CuPS (space group P6<sub>1</sub>) | r²SCAN+rVV10 | unit-cell volume (Z = 12) 612.4 Å³
Mg<sub>2</sub>SiGeAs<sub>4</sub> (space group I-4) | DFT-LDA | unit cell volume 374.3 Å³ | number of formula units Z 2
Sc<sub>5</sub>IrZn<sub>4</sub> (space group P4/mmm) | DFT (PBEsol) | volume of the conventional unit cell (Z = 1) 176.1 Å³
PdPt3 (space group Pm-3m) | DFT (PBE) | unit-cell volume (Z = 1) 61.98 Å³
Mg2Fe3Sn (space group R-3m) | DFT (r2SCAN) | conventional cell volume (hexagonal axes) 297.0 Å³ | number of atoms in the cell 18
V<sub>6</sub>RuCo (space group Pm-3) | DFT (PBEsol) | cell volume 101.1 Å³ | number of formula units Z 1
Co<sub>2</sub>NiSn<sub>6</sub> (space group P-3m1) | DFT (PBEsol) | cell volume V 173.0 Å³ | number of atoms in the cell 9 | volume per atom 19.22 Å³
VCu<sub>3</sub> (space group Pm-3m) | rVV10 | cell volume V 52.40 Å³ | number of atoms in the cell 4
HfTiV<sub>2</sub>Ge<sub>2</sub> (space group Cmcm) | PET-OMAD-S (machine-learned potential) | unit cell volume (24 atoms) 370.3 Å³
As<sub>3</sub>PS<sub>6</sub> (space group P2<sub>1</sub>) | rVV10 | unit-cell volume 475.0 Å³ | number of formula units Z 2
Cs<sub>3</sub>TeSe (space group P-6) | r²SCAN+rVV10 | volume of the unit cell (10 atoms) 468.5 Å³ | volume per atom 46.85 Å³
Au2NiSn (space group P4/mmm) | MACE-MPA-0 (machine-learned potential) | cell volume V 71.81 Å³ | number of atoms in the cell 4 | volume per atom 17.95 Å³
NbPd<sub>3</sub>Zn<sub>2</sub> (space group P4/mmm) | DFT-LDA | volume of the unit cell 83.50 Å³ | number of atoms in the cell 6 | volume per atom 13.92 Å³
RbLiMg<sub>2</sub>Al<sub>2</sub>V<sub>4</sub>Si<sub>16</sub>O<sub>48</sub> (space group P-1) | DFT (r2SCAN) | volume of the conventional unit cell (74 atoms) 962.7 Å³ | volume per atom 13.01 Å³
Sc2GaN3 (space group P-3m1) | PET-OMat-S+D3(BJ) (machine-learned potential) | unit cell volume 64.02 Å³ | number of formula units Z 1
MnRhPtCu (space group Pmmm) | DFT (r2SCAN) | unit cell volume (4 atoms) 54.64 Å³ | volume per atom 13.66 Å³